compound, symmetry, method, remark, result
tetragonal WTaGeSi3, "P4mm, #99", PBEsol, -, cell volume 85.42 Å³; number of formula units Z 1
hexagonal tin dioxide, "P6_222, #180", HSE06, -, volume of the unit cell (Z = 3) 204.7 Å³
rhombohedral WTa2N3, "R32, #155", LDA, -, "cell volume V (hexagonal axes, Z = 3) 183.4 Å³; volume per atom 10.19 Å³"
triclinic HgHBr, "P1, #1", r²SCAN+D3(BJ), doubtful, cell volume V 153.9 Å³; number of formula units Z 2; volume per atom 25.65 Å³
orthorhombic HgLi2Br4, "Fmm2, #42", HSE06, -, unit cell volume (Z = 4) 849.2 Å³
Sr2In3GaS8, P222, PET-MAD-S 1.6 (machine-learned potential), -, unit cell volume 359.1 Å³; number of formula units Z 1
fluorite-type cobalt disilicide, "Fm-3m, #225", MACE-MPA-0 (machine-learned potential), -, unit cell volume 155.6 Å³; number of atoms in the cell 12
hexagonal sodium carbonate, "P6_3/mcm, #193", HSE06, -, unit-cell volume (Z = 2) 131.7 Å³